crystal  symmetry  case  functional  remark  reticle-induced offset in best focus between two pitches [nm]  thickness needed to block 193 nm light to OD 3 [nm]  dense-line contrast of the mask [%]  n$_{film}$(193 nm)  thin-film extinction coefficient (k) at λ = 193 nm
B19 WIr  Pmma, no. 51  gap: HSE06  an index that was given by hand  with an index that was given by hand  13.6  38  90.9  1.00  2.90